Compound; Symmetry; Case; Functional; Remark; Result
Sr4SnBi; P4/mmm; -; r²SCAN; -; "shear modulus 16.0 GPa; Young's modulus 40.1 GPa; Poisson ratio 0.25; density 4.43 g/cm³; hydrostatic bulk modulus 27.0 GPa; universal anisotropy index 0.51"
cubic HfFe4Al; F-43m, #216; -; r²SCAN; -; "shear modulus 80.0 GPa; Young's modulus 200 GPa; Poisson ratio 0.25; density 8.88 g/cm³; hydrostatic bulk modulus 136 GPa; universal anisotropy index 0.29"
BaHf(PO4)2; C2/m; (11-2) surface, ending in O over O, O and PO; r²SCAN; -; "filled surface states above valence top 0.69 eV; tensile surface stress averaged over directions 0.8 N/m"
tetragonal BaSeS2; P-421m, #113; valence-band holes; HSE06 with spin–orbit coupling; -; "Seebeck coefficient at 300 K (doping 1e+18 per cm³) 593 μV/K; Seebeck coefficient at 300 K (doping 1e+19 per cm³) 396 μV/K; Seebeck coefficient at 300 K (doping 1e+20 per cm³) 211 μV/K; Seebeck coefficient at 300 K (doping 1e+21 per cm³) 87 μV/K"
orthorhombic CaTiO3; Pnma, #62; inner-shell 2p3/2 electrons of Ca atoms; HSE; -; binding energy from the valence band top 342.50 eV
CaIrAlSn; Cmc21; at 2 GPa; HISS; -; volume 20.1 Å³ per atom
orthorhombic ZrRhAs; Pnma, #62; -; r²SCAN; -; net moment 0.00 μB per atom
Mg8In; I4/mmm; -; r²SCAN; -; bulk modulus 42 GPa
monoclinic Ni3Pa2O8; C2/m, #12; -; r²SCAN+U; -; volume 12.2 Å³ per atom
GaAlN2; Pmc21; -; r²SCAN; -; "band edge's slope at 300 K (valence edge at a fixed lattice) 0.17 meV/K; band edge's zero point shift (valence edge at a fixed lattice) 156 meV; band edge's shift at 300 K (valence edge at a fixed lattice) 182 meV"
rhombohedral SrPt4ZnSb; R-3, #148; -; r²SCAN; -; "states at the Fermi level per eV per atom of its element (Sr 4d) 0.098; states at the Fermi level per eV per atom of its element (Pt 5d) 0.19; states at the Fermi level per eV per atom of its element (Zn 3d) 0.006; states at the Fermi level per eV per atom of its element (Sb 5s) 0.021; states at the Fermi level per eV per atom of its element (Sb 5p) 0.27"
Cs2ThCl8; C2/m; -; r²SCAN+rVV10; -; "quadrupole coupling size (Th) 1296 MHz; highest NQR line (Th) 364 MHz"
trigonal GaB2P3; P3m1, #156; (0001) in-plane biaxial strain of +0.8%; r²SCAN; -; lowest optical phonon at the zone centre (negative if imaginary) 116.4 cm⁻¹
UGeTe4; Cmc21; -; r²SCAN; -; "shear modulus 11 GPa; Young's modulus 28 GPa"
trigonal Sr2Bi2Te5; P-3m1, #164; -; r²SCAN+rVV10; -; bulk modulus 32 GPa
monoclinic K2UI2Cl4; C2/m, #12; -; r²SCAN+U; -; "quadrupole coupling size (I) 217 MHz; highest NQR line (I) 64.7 MHz; field gradient Vzz (Cl) 2.69 ×10²¹ V/m²; field gradient's asymmetry (Cl) 0.07; quadrupole coupling size (Cl) 5.32 MHz; highest NQR line (Cl) 2.66 MHz"
rhombohedral Nb3Co8Al; R3m, #160; -; r²SCAN; -; volume 12.8 Å³ per atom
Ti2CuIn; P4/mmm; -; r²SCAN; -; "electrons per atom (filled shells, Ti 3d) 2.9; band centre from the Fermi level (filled shells, Ti 3d) -1.47 eV; electrons per atom (filled shells, Cu 3d) 9.6; band centre from the Fermi level (filled shells, Cu 3d) -3.30 eV; electrons per atom (filled shells, In 5s) 1.1; band centre from the Fermi level (filled shells, In 5s) -6.32 eV"
rhombohedral Cs2BaZn3F12; R-3m, #166; -; r²SCAN; -; "plasma frequency 1.07 eV; rms Fermi velocity 1.76 ×10⁵ m/s; resistivity times mean free path 78.6 ×10⁻¹⁶ Ω m²; lowest plasma frequency 0.16 eV; highest plasma frequency 1.31 eV; resistivity times mean free path along best axis 52.8 ×10⁻¹⁶ Ω m²"
rock-salt CaO; -; cobalt at the calcium position; r²SCAN with HSE06 band edges; -; "unpaired electrons (charge +2) 3; unpaired electrons (charge +1) 4; unpaired electrons (charge 0) 3; unpaired electrons (charge -1) 2"
trigonal Hf6SiAs2; P3, #143; -; GGA-PBEsol; -; volume 18.6 Å³ per atom
orthorhombic Y7In3C2; Cmmm, #65; -; r²SCAN; -; "nearest neighbours (Y–C) 2.36 Å; nearest neighbours (Y–In) 3.36 Å"
Li4Zn3In; P-4m2; -; r²SCAN; -; "density 4.56 g/cm³; energy above competing phases 2 meV/atom; cohesive energy 1.91 eV/atom; states at Fermi level 0.27 per eV per atom"
CdSnF6; R-3; electrons; HSE06 with spin–orbit coupling; -; "Seebeck coefficient at 900 K (doping 1e+18 per cm³) -554 μV/K; Seebeck coefficient at 900 K (doping 1e+19 per cm³) -357 μV/K; Seebeck coefficient at 900 K (doping 1e+20 per cm³) -171 μV/K"
rhombohedral Pd12Cu6Ga; R-3, #148; -; r²SCAN; -; "mean Bader charge (Pd) -0.19 e; mean Bader charge (Cu) 0.25 e; mean Bader charge (Ga) 0.72 e"
cubic CdZn3Se4; P-43m, #215; -; r²SCAN; -; "highest phonon frequency 237 cm-1; highest longitudinal phonon frequency at gamma 237 cm-1; mean phonon frequency 145 cm-1; Debye temperature of the mean phonon frequency 277 K; widest phonon gap 0 cm-1; zero point energy 26.9 meV/atom"
KTmS2; R-3m; -; r²SCAN; -; mean longitudinal polar phonon 36 meV
tetragonal Zn2SeS; P-4m2, #115; -; r²SCAN+rVV10, without spin-orbit coupling, over all directions; -; mean electron mass 0.17 electron masses
baddeleyite-type NbON; P21/c; interstitial N; r²SCAN with HSE06 band edges; further charges may be stable; "zero phonon line (electron capture at charge 0) 1.52 eV; relaxation energy (electron capture at charge 0) 0.59 eV; mean phonon energy (electron capture at charge 0) 74 meV; lower bound on the Huang Rhys factor (electron capture at charge 0) 8.0; classical barrier to nonradiative capture (electron capture at charge 0) 0.37 eV; emission peak if radiative (electron capture at charge 0) 0.93 eV"
monoclinic C4H14O6P2Sn; P21/c, #14; -; r²SCAN+rVV10; -; "electrons per atom (filled shells, Sn 5s) 1.0; band centre from the valence band top (filled shells, Sn 5s) -5.48 eV; electrons per atom (filled shells, Sn 5p) 1.3; band centre from the valence band top (filled shells, Sn 5p) -4.08 eV; electrons per atom (filled shells, H 1s) 0.8; band centre from the valence band top (filled shells, H 1s) -5.07 eV"
monoclinic C6H14N4O6; P21/c, #14; -; r²SCAN+rVV10 shifted to the HSE06 gap; -; "refractive index at long wavelengths 1.60; electronic permittivity 2.55; refractive index at 589 nm 1.61; birefringence at long wavelengths 0.217; birefringence at 589 nm 0.226; Abbe number 50"
hexagonal Rb3Sb; -; -; HSE06 with spin–orbit coupling; -; "undoped Seebeck coefficient (a, 600 K) -409 μV/K; undoped Seebeck coefficient (a, 900 K) -275 μV/K; undoped Seebeck coefficient (c, 600 K) -407 μV/K; undoped Seebeck coefficient (c, 900 K) -278 μV/K"